r²SCAN with HSE06 band edges gives C on P's site in Ca3Al2P4 in C2/c (site 8f at 0.16 0.09 0.94, in the growth that favours it most) a defect formation energy ΔH_D,q (q = +1, E_F = E_V) of 2.81 eV, a defect formation energy ΔH_D,q (q = 0, E_F = E_V) of 2.11 eV and a defect formation energy ΔH_D,q (q = -1, E_F = E_V) of 2.44 eV.

r²SCAN with HSE06 band edges predicts that the point defect F_{S} in stannite Cu2ZnSnS4 (under the most favorable growth conditions for the defect) has a defect formation energy ΔH_D,q (q = +1, E_F = E_V) of 0.68 eV, a defect formation energy ΔH_D,q (q = -1, E_F = E_V) of 2.24 eV and a defect formation energy ΔH_D,q (q = -2, E_F = E_V) of 4.23 eV.

r²SCAN+rVV10 with HSE06 band edges predicts that the point defect H_{i} in Zn3In2Se6 in R3, no. 146 (under the most favorable growth conditions for the defect) has a defect formation energy ΔH_D,q (q = +1, E_F = E_V) of 0.40 eV and a defect formation energy ΔH_D,q (q = -1, E_F = E_V) of 3.46 eV.

r²SCAN with HSE06 band edges gives the point defect N_{i} in Hf2N2S in Immm, no. 71 (under the most favorable growth conditions for the defect) a defect formation energy ΔH_D,q (q = +3, E_F = E_V) of 2.14 eV, a defect formation energy ΔH_D,q (q = +2, E_F = E_V) of 2.66 eV, a defect formation energy ΔH_D,q (q = 0, E_F = E_V) of 3.57 eV, a defect formation energy ΔH_D,q (q = -1, E_F = E_V) of 4.60 eV and a defect formation energy ΔH_D,q (q = -3, E_F = E_V) of 10.37 eV.

r²SCAN with HSE06 band edges gives the point defect H_{i} in zincblende BeS in F-43m, no. 216 (under the most favorable growth conditions for the defect) a defect formation energy ΔH_D,q (q = +1, E_F = E_V) of 0.62 eV, a defect formation energy ΔH_D,q (q = 0, E_F = E_V) of 3.38 eV and a defect formation energy ΔH_D,q (q = -1, E_F = E_V) of 5.46 eV.

r²SCAN with HSE06 band edges gives the point defect H_{i} in Zn3BeSe4 in I-42m, no. 121 (under the most favorable growth conditions for the defect) a defect formation energy ΔH_D,q (q = +1, E_F = E_V) of 0.90 eV and a defect formation energy ΔH_D,q (q = -1, E_F = E_V) of 3.92 eV.

r²SCAN with HSE06 band edges gives the point defect H_{i} in Cu2ZnGeSe2S2 in Pmn21, no. 31 (under the most favorable growth conditions for the defect) a defect formation energy ΔH_D,q (q = +1, E_F = E_V) of 1.09 eV and a defect formation energy ΔH_D,q (q = -1, E_F = E_V) of 2.90 eV.

r²SCAN+rVV10 with HSE06 band edges gives the point defect v_{H} in C28H20Br2HgN8O2 in P-1, no. 2 (2i site, fractional coordinates 0.21, 0.16, 0.21, in equilibrium with the competing phases the host would decompose into) a defect formation energy ΔH_D,q (q = +1, E_F = E_V) of 0.95 eV, a defect formation energy ΔH_D,q (q = 0, E_F = E_V) of 2.13 eV and a defect formation energy ΔH_D,q (q = -1, E_F = E_V) of 4.25 eV.